Simulation summary

Y4Mn3Re3Ni2Si8 (space group I-42m) was studied in r2SCAN (remark: another spin order may be lower), where its magnetic moment equals 10.64 μB per formula unit.
Ca2MgP2 (space group Cmc21) was studied in HSE06, where its magnetic moment equals 0.00 μB per formula unit.
Within WC, Ni5Ge (space group P-1) is found to have a magnetic moment of 0.03 μB per formula unit.
Ni2AuSn4 intermetallic (space group R-3m) was studied in r2SCAN+rVV10, where its magnetic moment equals 0.00 μB per formula unit.